Computed values

SOGGA run on LiBa2TiO6 (Fm-3m) (remark: doubtful) finished: shear modulus (Hill average) = 30.41 GPa, Young's modulus (Hill average) = 82.13 GPa, elastic constant C11 = 135.4 GPa, elastic constant C12 = 69.45 GPa, elastic constant C44 = 28.82 GPa, Poisson's ratio (Hill average) = 0.350
MACE-MPA-0 (machine-learned potential) run on TaWMo2C4 (P3m1) finished: shear modulus (Hill average) = 151.4 GPa, Young's modulus (Hill average) = 402.1 GPa, elastic constant C11 = 609.6 GPa, elastic constant C12 = 257.3 GPa, elastic constant C13 = 266.4 GPa, elastic constant C33 = 724.7 GPa
PET-MAD-S 1.6 (machine-learned potential) run on Ir3InAl2 (P4/mmm) finished: shear modulus (Hill average) = 94.98 GPa, Young's modulus (Hill average) = 245.1 GPa, elastic constant C11 = 332.8 GPa, elastic constant C12 = 94.18 GPa, elastic constant C13 = 159.6 GPa, elastic constant C33 = 259.5 GPa
EAM (force field) run on TiTaCu5Pt (Pmm2) finished: shear modulus (Hill average) = 34.52 GPa, Young's modulus (Hill average) = 94.64 GPa, Poisson's ratio (Hill average) = 0.371, longitudinal speed of sound in a polycrystal = 3.833 km/s, transverse speed of sound in a polycrystal = 1.737 km/s, elastic Debye temperature = 245.2 K
rVV10 run on NaNCO (Cmcm) finished: shear modulus (Hill average) = 13.22 GPa, Young's modulus (Hill average) = 34.80 GPa, Poisson's ratio (Hill average) = 0.317, longitudinal speed of sound in a polycrystal = 5.077 km/s, transverse speed of sound in a polycrystal = 2.631 km/s
PBEsol run on KGaO2 (P63/mmc) finished: shear modulus (Hill average) = 60.96 GPa, Young's modulus (Hill average) = 156.1 GPa, elastic constant C11 = 215.7 GPa, elastic constant C12 = 99.36 GPa, elastic constant C13 = 49.77 GPa
WC run on SrAuP (P63/mmc) finished: shear modulus (Hill average) = 41.94 GPa, Young's modulus (Hill average) = 105.4 GPa, elastic constant C11 = 167.5 GPa, elastic constant C12 = 65.00 GPa, elastic constant C13 = 33.16 GPa, elastic constant C33 = 91.73 GPa
PBEsol run on In2Ga3As5 (Imm2) finished: shear modulus (Hill average) = 34.81 GPa, Young's modulus (Hill average) = 88.04 GPa, Poisson's ratio (Hill average) = 0.265, Vickers hardness (empirical estimate) = 5.256 GPa, longitudinal speed of sound in a polycrystal = 4.466 km/s, transverse speed of sound in a polycrystal = 2.526 km/s
PET-OMat-S (machine-learned potential) run on Hf2RhNi (P4/mmm) finished: shear modulus (Hill average) = 20.95 GPa, Young's modulus (Hill average) = 60.21 GPa, elastic constant C11 = 163.1 GPa, elastic constant C12 = 159.7 GPa, elastic constant C13 = 145.9 GPa, elastic constant C33 = 208.1 GPa
PET-OMat-S+D3(BJ) (machine-learned potential) run on Be3Zn5S5Se3 (P3m1) finished: shear modulus (Hill average) = 35.45 GPa, Young's modulus (Hill average) = 92.02 GPa, elastic constant C11 = 120.8 GPa, elastic constant C12 = 52.50 GPa, elastic constant C13 = 44.76 GPa, elastic constant C33 = 161.1 GPa
PET-MAD-S 1.6 (machine-learned potential) run on BaScCuTe3 (Cmcm) finished: shear modulus (Hill average) = 22.92 GPa, Young's modulus (Hill average) = 57.90 GPa, Poisson's ratio (Hill average) = 0.263, longitudinal speed of sound in a polycrystal = 3.475 km/s, transverse speed of sound in a polycrystal = 1.970 km/s, elastic Debye temperature = 211.2 K
SevenNet-0 (machine-learned potential) run on NbNiAs (P-62m) finished: shear modulus (Hill average) = 46.22 GPa, Young's modulus (Hill average) = 128.5 GPa, elastic constant C11 = 238.6 GPa, elastic constant C12 = 151.1 GPa, elastic constant C13 = 178.2 GPa, elastic constant C33 = 282.4 GPa